First-principles data

When GdPd3 (Pm-3m) is calculated with revPBE, the volume of the conventional unit cell is 73.04 Å³ and the number of formula units Z is 1.

We ran MACE-MPA-0 (machine-learned potential) on La8O8STe3 (P4/mmm) and found that its volume of the conventional unit cell is 431.2 Å³, its number of formula units Z is 1 and its volume per atom is 21.56 Å³.

We ran r2SCAN on Ti3Co2Ga3 (P-62m) and found that its volume of the conventional unit cell is 114.2 Å³ and its number of atoms in the cell is 8.

When MnS3 (P-1, #2) is calculated with PBE, the volume of the conventional unit cell (8 atoms) is 213.0 Å³.

We ran PET-MAD-S 1.6 (machine-learned potential) on Al4NAs3 (Amm2) and found that its volume of the conventional unit cell (16 atoms) is 307.7 Å³.

We ran PBEsol on Sn2CSe6 (C222, #21) and found that its volume of the conventional unit cell is 590.9 Å³ and its number of atoms in the cell is 18.

When cubic ZnSe is calculated with PBEsol, the volume of the conventional unit cell (8 atoms) is 179.2 Å³.

We ran MACE-MPA-0 (machine-learned potential) on KRbTl2O2 (Cm) and found that its volume of the conventional unit cell is 308.3 Å³ and its number of atoms in the cell is 12.

When TiO2 (Pnma, #62) is calculated with SevenNet-l3i5 (machine-learned potential), the volume of the conventional unit cell (Z = 4) is 205.3 Å³.

We ran PBEsol on Nb (Im-3m, #229) and found that its volume of the conventional unit cell is 34.96 Å³ and its number of atoms in the cell is 2.

We ran HSE06 on ordered CdSe0.25Te0.75 (I-42m, #121) and found that its volume of the conventional unit cell is 538.5 Å³ and its number of atoms in the cell is 16.

We ran r2SCAN on ordered Sn0.5Ge0.5In2Se4 (R3m, #160) and found that its volume of the conventional unit cell (hexagonal axes, 42 atoms) is 1176 Å³.

When CaSb2SnO6 (R3, #146) is calculated with LDA, the volume of the conventional unit cell (hexagonal axes, Z = 3) is 446.3 Å³.

We ran r2SCAN on Fe2CoP6 (P2/m) and found that its volume of the conventional unit cell is 229.0 Å³ and its number of formula units Z is 2.

When SrPd (Cmcm, #63) is calculated with r2SCAN, the volume of the conventional unit cell (8 atoms) is 217.1 Å³.

We ran PBE on B2 YAg and found that its volume of the conventional unit cell is 48.42 Å³ and its number of atoms in the cell is 2.